Computed values

HfPtP2Cl2 [P2/m, #10] was studied in PBE, where its cell volume V equals 126.5 Å³ and its number of atoms in the cell equals 6.

bismuth sulphide (Bi2S3) [P-421c, #114] was studied in r2SCAN, where its volume of the conventional unit cell equals 603.6 Å³, its number of formula units Z equals 4 and its volume per atom equals 30.18 Å³.

Within r2SCAN+rVV10, Tl3ICl2 [P4/mmm, #123] is found to have a unit-cell volume of 181.8 Å³ and a number of atoms in the cell of 6.

Fe4SiO5(PO4)F [Pmn21, #31] was studied in r2SCAN+U, where its conventional cell volume equals 366.4 Å³ and its number of atoms in the cell equals 32.

La3AuIn2 [P-3m1, #164] was studied in r2SCAN, where its unit cell volume (Z = 1) equals 178.1 Å³.

Na2LiRhCl6 [R3, #146] was studied in vdW-DF, where its volume of the unit cell (hexagonal axes, Z = 3) equals 752.7 Å³.

Within HSE06, MgGa2SnN4 [I-42m, #121] is found to have a unit-cell volume (16 atoms) of 200.5 Å³.

Within r2SCAN, Hg3SSeTe [Imm2, #44] is found to have a cell volume V (Z = 2) of 362.6 Å³ and a volume per atom of 30.22 Å³.

Within SevenNet-0 (machine-learned potential), In3ScO6 [R3] is found to have a volume of the conventional unit cell (hexagonal axes) of 389.2 Å³ and a number of formula units Z of 3.

VW2MoSi8 [P4/mmm, #123] was studied in PET-OMat-S (machine-learned potential), where its unit cell volume equals 161.4 Å³ and its number of atoms in the cell equals 12.

1T-titanium(IV) selenide [P-3m1, #164] was studied in PBE+D3(BJ), where its conventional cell volume equals 61.56 Å³ and its number of atoms in the cell equals 3.

Within HISS+SOC, LaPdCuLi [R3m] is found to have a unit cell volume (hexagonal axes) of 248.5 Å³ and a number of formula units Z of 3.

Hg3Se2Te [P31m, #157] was studied in r2SCAN (remark: doubtful), where its conventional cell volume equals 379.6 Å³, its number of atoms in the cell equals 12 and its volume per atom equals 31.63 Å³.

TiCoH3 [Cmcm, #63] was studied in r2SCAN, where its unit cell volume (20 atoms) equals 136.8 Å³.

Within r2SCAN+rVV10, Pb15AuTe24 [P1] is found to have a conventional cell volume (Z = 1) of 1348 Å³.

Within r2SCAN, Sc2HfNi9 [P63/mmc, #194] is found to have a cell volume (24 atoms) of 307.0 Å³ and a volume per atom of 12.79 Å³.